RuWO5 in Cc by r²SCAN+rVV10 -> total magnetic moment 0.00 μB per formula unit
orthorhombic Ni3RhIr2 in #70 by r2SCAN -> net magnetic moment 0.58 μB/formula unit
orthorhombic Ti3GeO8 in #21 by HSEsol -> net magnetic moment 0.00 μB/formula unit
orthorhombic FeNiB2 in #38 by PBE (remark: other calculations of this phase find no net moment) -> total magnetic moment 1.18 μB/formula unit
tetragonal SrLa2Fe2O7 in #107 by r2SCAN -> net magnetisation per formula unit 0.00 Bohr magnetons
triclinic trivanadium heptoxide in #2 by r²SCAN+U (remark: the magnetic order is undecided) -> net moment per formula unit 1.0 μB
stannite-type CFTSe by HSE06 -> net magnetisation per formula unit 0.00 Bohr magnetons
triclinic Pb16AuZr12Ti3O48 in #1 by r2SCAN (remark: the magnetic order is undecided) -> magnetic moment 1.00 μB per formula unit
monoclinic CaCoS2O8 in #12 by r2SCAN (remark: other calculations of this phase find no net moment) -> magnetic moment 3.0 μB/formula unit
monoclinic P2Te2O9 in #9 by r²SCAN+rVV10 -> magnetic moment 0.00 μB per formula unit
Mg2HgZnS4 in I-42m by r2SCAN -> net moment 0.00 μB/formula unit
hexagonal NaLi9Pt7As4 in #174 by r²SCAN+rVV10 -> total magnetic moment per formula unit 0.00 μB
RbPuTe2 in R-3m by r²SCAN+rVV10 -> magnetic moment 5.0 μB/formula unit
tetragonal Li4SiTe4 in #121 by r2SCAN -> net moment per formula unit 0.00 μB
Tc2Co3Ga in Cmmm by r2SCAN -> total magnetic moment 7.4 μB/formula unit
tetragonal Zr5Hg3 in #123 by r2SCAN -> total magnetic moment 0.37 μB per formula unit